r2SCAN gives Mo2Ta2Zr6C9 [R-3m] a mass per unit volume of 8.45 g/cm^3, a decomposition energy (negative if stable) of 29 meV/atom, an energy of cohesion of 7.63 eV per atom and a total density of states (TDOS) at EF of 0.31 per eV per atom.
r2SCAN+D4 gives P4S3Br2 [Pmn21] a mass per unit volume of 2.53 g/cm^3 and a decomposition energy (negative if stable) of 60 meV/atom.
r2SCAN gives PtYb [Cmcm] a mass per unit volume of 14.04 g/cm^3, an energy of cohesion of 5.05 eV per atom and a total density of states (TDOS) at EF of 2.03 per eV per atom.
PBE predicts that SmCsGeS4 [P21] has a mass per unit volume of 3.89 g/cm^3 and a decomposition energy (negative if stable) of -27 meV/atom. When SmCsGeS4 (orthorhombic, P212121) is measured, the density is 4.12 g/cm³ (calculated from X-ray cell).